r²SCAN+rVV10 predicts that Sr3PdAs4 (space group Immm) (remark: metallic, and in good metals electrons carry most of the heat) has a bulk over shear modulus of 2.05, a longitudinal sound speed of 4.21 km/s, a transverse sound speed of 2.29 km/s, a mean sound speed of 2.55 km/s, a Debye temperature of 253 K and a minimum lattice thermal conductivity of 0.54 W/(m K).